First-principles data

| formula | space group | system | functional | remark | half the trace of the surface stress tensor (tensile positive) [N/m] |
|---|---|---|---|---|---|
| TaMoC | P4/nmm | (100) surface, ending in TaMoC over TaMoC | r2SCAN | - | 2.7 |
| YB4 | P4/mbm | (100) surface, ending in YB over B | r2SCAN | - | 1.1 |
| (110) zircon-type ytterbium orthovanadate surface | - | outermost layer 2 O, subsurface YbV | r2SCAN | - | 1.7 |
| (100) Sc<sub>4</sub>BiS<sub>2</sub> surface | Cmcm | outermost layer Sc<sub>4</sub>BiS<sub>2</sub>, subsurface Sc<sub>4</sub>BiS<sub>2</sub> | r2SCAN | - | 0.3 |
| (102) TbBi<sub>2</sub>O<sub>4</sub>Br surface | P4/mmm | outermost layer O, subsurface O and Bi | r2SCAN | 4f levels left out | 0.9 |
| (0001) Ba<sub>6</sub>Os<sub>2</sub>ON<sub>6</sub> surface | R-3 | outermost layer Ba<sub>3</sub>OsN<sub>3</sub>, subsurface O | r2SCAN | - | 0.5 |
| Hf3Sn2S8 | C2/m | (100) surface, ending in Sn over 4 S | r2SCAN | - | 0.1 |
| (103) Eu<sub>4</sub>As<sub>2</sub>O surface | I4/mmm | outermost layer half a plane of Eu, subsurface As | r2SCAN+rVV10 | - | 0.6 |
| hcp Cd | P63/mmc | (10-11) surface, ending in Cd over Cd | r2SCAN | - | 0.6 |
| (112) SrAl<sub>4</sub> surface | I4/mmm | outermost layer Al, subsurface SrAl<sub>2</sub> | r2SCAN | - | 1.5 |
| YbPO4 | I41/amd | (100) surface, ending in O over YbPO2 | r2SCAN | - | 1.3 |
| (010) Y<sub>3</sub>IrGa<sub>3</sub> surface | C2/m | outermost layer Y<sub>3</sub>IrGa<sub>3</sub>, subsurface Y<sub>3</sub>IrGa<sub>3</sub> | r2SCAN | - | 0.2 |